Calculated properties

We ran r2SCAN on AlSrSi [P-6m2, hexagonal] and found that its states at the Fermi level per eV per atom of its element (Sr 4d) is 0.60, its states at the Fermi level per eV per atom of its element (Al 3p) is 0.27 and its states at the Fermi level per eV per atom of its element (Si 3p) is 0.16.

We ran r2SCAN on RhCoCaAs2 [I-4m2, tetragonal] and found that its states at the Fermi level per eV per atom of its element (Ca 3d) is 0.26, its states at the Fermi level per eV per atom of its element (Co 3d) is 0.55, its states at the Fermi level per eV per atom of its element (Rh 4d) is 0.37, its states at the Fermi level per eV per atom of its element (As 4s) is 0.024 and its states at the Fermi level per eV per atom of its element (As 4p) is 0.21.

When InCu2Gd [Fm-3m, cubic] is calculated with r2SCAN, the states at the Fermi level per eV per atom of its element (Gd 5d) is 0.66, the states at the Fermi level per eV per atom of its element (Gd 4f) is 0.021, the states at the Fermi level per eV per atom of its element (Cu 3d) is 0.088, the states at the Fermi level per eV per atom of its element (In 5s) is 0.013 and the states at the Fermi level per eV per atom of its element (In 5p) is 0.36.

When La4RhIn12 [Im-3m] is calculated with r2SCAN, the states at the Fermi level per eV per atom of its element (La 5d) is 0.41, the states at the Fermi level per eV per atom of its element (La 4f) is 0.091, the states at the Fermi level per eV per atom of its element (Rh 4d) is 0.36, the states at the Fermi level per eV per atom of its element (In 5s) is 0.056 and the states at the Fermi level per eV per atom of its element (In 5p) is 0.20.

We ran r2SCAN on Sr3Sn2 [P4/mbm] and found that its states at the Fermi level per eV per atom of its element (Sr 4d) is 0.57, its states at the Fermi level per eV per atom of its element (Sn 5s) is 0.005 and its states at the Fermi level per eV per atom of its element (Sn 5p) is 0.43.

We ran r2SCAN on LaAu6 [C2/c] and found that its states at the Fermi level per eV per atom of its element (La 5d) is 0.75, its states at the Fermi level per eV per atom of its element (La 4f) is 0.090 and its states at the Fermi level per eV per atom of its element (Au 5d) is 0.074.

When Hf6Co23 [Fm-3m] is calculated with r2SCAN, the states at the Fermi level per eV per atom of its element (Hf 5d) is 0.55 and the states at the Fermi level per eV per atom of its element (Co 3d) is 0.62.

When IrFe3 [P4/mmm, tetragonal] is calculated with r2SCAN, the states at the Fermi level per eV per atom of its element (Fe 3d) is 0.30 and the states at the Fermi level per eV per atom of its element (Ir 5d) is 0.29.

We ran r²SCAN+rVV10 on La5Sb4S [Immm, orthorhombic] and found that its states at the Fermi level per eV per atom of its element (La 5d) is 0.40, its states at the Fermi level per eV per atom of its element (La 4f) is 0.057, its states at the Fermi level per eV per atom of its element (Sb 5s) is 0.001, its states at the Fermi level per eV per atom of its element (Sb 5p) is 0.084 and its states at the Fermi level per eV per atom of its element (S 3p) is 0.028.

We ran r2SCAN on Mn4MoV3 [Pmmm, orthorhombic] and found that its states at the Fermi level per eV per atom of its element (V 3d) is 0.71, its states at the Fermi level per eV per atom of its element (Mo 4d) is 1.06 and its states at the Fermi level per eV per atom of its element (Mn 3d) is 0.39.

When NdPdTl [P-62m] is calculated with r2SCAN, the states at the Fermi level per eV per atom of its element (Nd 5d) is 0.96, the states at the Fermi level per eV per atom of its element (Pd 4d) is 0.21, the states at the Fermi level per eV per atom of its element (Tl 6s) is 0.038 and the states at the Fermi level per eV per atom of its element (Tl 6p) is 0.85.

We ran r2SCAN on Sn2CuPtY [I-4m2, tetragonal] and found that its states at the Fermi level per eV per atom of its element (Y 4d) is 0.62, its states at the Fermi level per eV per atom of its element (Pt 5d) is 0.23, its states at the Fermi level per eV per atom of its element (Cu 3d) is 0.11, its states at the Fermi level per eV per atom of its element (Sn 5s) is 0.045 and its states at the Fermi level per eV per atom of its element (Sn 5p) is 0.27.

We ran r²SCAN+rVV10 on IrPdTe4 [P2/m, monoclinic] and found that its states at the Fermi level per eV per atom of its element (Pd 4d) is 0.16, its states at the Fermi level per eV per atom of its element (Ir 5d) is 0.25, its states at the Fermi level per eV per atom of its element (Te 5s) is 0.016 and its states at the Fermi level per eV per atom of its element (Te 5p) is 0.35.

We ran r2SCAN on NiCo3Mn4 [P4/mmm, tetragonal] and found that its states at the Fermi level per eV per atom of its element (Mn 3d) is 0.54, its states at the Fermi level per eV per atom of its element (Co 3d) is 0.73 and its states at the Fermi level per eV per atom of its element (Ni 3d) is 0.12.

We ran r2SCAN on Co3VTi2 [P-3m1, trigonal] and found that its states at the Fermi level per eV per atom of its element (Ti 3d) is 0.74, its states at the Fermi level per eV per atom of its element (V 3d) is 1.32 and its states at the Fermi level per eV per atom of its element (Co 3d) is 0.26.

We ran r2SCAN on Ca2RuGa2 [Immm] and found that its states at the Fermi level per eV per atom of its element (Ca 3d) is 0.31, its states at the Fermi level per eV per atom of its element (Ru 4d) is 0.72, its states at the Fermi level per eV per atom of its element (Ga 4s) is 0.022 and its states at the Fermi level per eV per atom of its element (Ga 4p) is 0.48.

We ran r2SCAN on ScNiSr2PO3 [P4/nmm, tetragonal] and found that its states at the Fermi level per eV per atom of its element (Sr 4d) is 0.076, its states at the Fermi level per eV per atom of its element (Ni 3d) is 0.62, its states at the Fermi level per eV per atom of its element (Sc 3d) is 0.013, its states at the Fermi level per eV per atom of its element (P 3p) is 0.49 and its states at the Fermi level per eV per atom of its element (O 2p) is 0.008.

We ran r2SCAN on GaIrLa [P-62m, hexagonal] and found that its states at the Fermi level per eV per atom of its element (La 5d) is 0.82, its states at the Fermi level per eV per atom of its element (La 4f) is 0.12, its states at the Fermi level per eV per atom of its element (Ir 5d) is 0.54, its states at the Fermi level per eV per atom of its element (Ga 4s) is 0.053 and its states at the Fermi level per eV per atom of its element (Ga 4p) is 0.85.

We ran r2SCAN on IrCoV2 [P4/mmm, tetragonal] and found that its states at the Fermi level per eV per atom of its element (V 3d) is 1.28, its states at the Fermi level per eV per atom of its element (Co 3d) is 0.72 and its states at the Fermi level per eV per atom of its element (Ir 5d) is 0.42.

When Zn2Au9Sr [I41/amd, tetragonal] is calculated with r2SCAN, the states at the Fermi level per eV per atom of its element (Sr 4d) is 0.39, the states at the Fermi level per eV per atom of its element (Au 5d) is 0.086 and the states at the Fermi level per eV per atom of its element (Zn 3d) is 0.005.

When Sr5LaIn6 [Cmmm] is calculated with r2SCAN, the states at the Fermi level per eV per atom of its element (Sr 4d) is 0.37, the states at the Fermi level per eV per atom of its element (La 5d) is 0.77, the states at the Fermi level per eV per atom of its element (La 4f) is 0.10, the states at the Fermi level per eV per atom of its element (In 5s) is 0.046 and the states at the Fermi level per eV per atom of its element (In 5p) is 0.53.

When RuMgY [P21/c, monoclinic] is calculated with r2SCAN, the states at the Fermi level per eV per atom of its element (Y 4d) is 0.57 and the states at the Fermi level per eV per atom of its element (Ru 4d) is 0.96.

When WV3 [Fm-3m, cubic] is calculated with r2SCAN, the states at the Fermi level per eV per atom of its element (V 3d) is 1.20 and the states at the Fermi level per eV per atom of its element (W 5d) is 0.50.

We ran r²SCAN+rVV10 on ordered Mg0.2Hg0.8Se [P3m1, trigonal] and found that its states at the Fermi level per eV per atom of its element (Hg 5d) is 0.002 and its states at the Fermi level per eV per atom of its element (Se 4p) is 0.009.

We ran r2SCAN on InNb4S8 [F-43m] and found that its states at the Fermi level per eV per atom of its element (In 5s) is 0.007, its states at the Fermi level per eV per atom of its element (In 5p) is 0.10, its states at the Fermi level per eV per atom of its element (Nb 4d) is 1.44 and its states at the Fermi level per eV per atom of its element (S 3p) is 0.10.

We ran r2SCAN on Sc12GaAl3 [P4/mmm] and found that its states at the Fermi level per eV per atom of its element (Sc 3d) is 0.81, its states at the Fermi level per eV per atom of its element (Ga 4s) is 0.003, its states at the Fermi level per eV per atom of its element (Ga 4p) is 0.16 and its states at the Fermi level per eV per atom of its element (Al 3p) is 0.17.

When Pd2MgSi2 [Fmmm, orthorhombic] is calculated with r2SCAN, the states at the Fermi level per eV per atom of its element (Pd 4d) is 0.21 and the states at the Fermi level per eV per atom of its element (Si 3p) is 0.43.

We ran r2SCAN on Cu2Au4Zn [I4/mmm] and found that its states at the Fermi level per eV per atom of its element (Cu 3d) is 0.084, its states at the Fermi level per eV per atom of its element (Au 5d) is 0.057 and its states at the Fermi level per eV per atom of its element (Zn 3d) is 0.005.

We ran r2SCAN on SnFeOS [P4/nmm, tetragonal] and found that its states at the Fermi level per eV per atom of its element (Fe 3d) is 0.61, its states at the Fermi level per eV per atom of its element (Sn 5s) is 0.069, its states at the Fermi level per eV per atom of its element (Sn 5p) is 0.063, its states at the Fermi level per eV per atom of its element (O 2p) is 0.040 and its states at the Fermi level per eV per atom of its element (S 3p) is 0.11.

When Zr6PdAl2 [P-62m] is calculated with r2SCAN, the states at the Fermi level per eV per atom of its element (Zr 4d) is 1.11, the states at the Fermi level per eV per atom of its element (Pd 4d) is 0.15 and the states at the Fermi level per eV per atom of its element (Al 3p) is 0.38.

When In3Mg2Ca [P63/mmc, hexagonal] is calculated with r2SCAN, the states at the Fermi level per eV per atom of its element (Ca 3d) is 0.41, the states at the Fermi level per eV per atom of its element (In 5s) is 0.095 and the states at the Fermi level per eV per atom of its element (In 5p) is 0.40.

When Sr3La2N4 [C2/m] is calculated with r2SCAN, the states at the Fermi level per eV per atom of its element (Sr 4d) is 0.029, the states at the Fermi level per eV per atom of its element (La 5d) is 0.022, the states at the Fermi level per eV per atom of its element (La 4f) is 0.007 and the states at the Fermi level per eV per atom of its element (N 2p) is 0.15.